Computed values

LuLi4 intermetallic (space group I4/m, #87) / r2SCAN+rVV10 / cell volume V (10 atoms) 217.1 Å³
yttrium molybdenum oxide (Y2MoO2) (space group I4/mmm, #139) / SCAN+rVV10 (remark: not the ground state) / cell volume V 186.1 Å³ / number of formula units Z 2